First-principles data

1. CMo$_2$Si$_2$Th(1 0 2) surface (P4/mmm, no. 123): DFT-r2SCAN surface formation energy 1.99 J/m^2
2. In$_2$Ni$_3$(10$\bar{1}$0) surface (P6$_3$/mmc, no. 194), 9.0 Å thick layer: DFT-PBEsol surface formation energy 1.44 J/m^2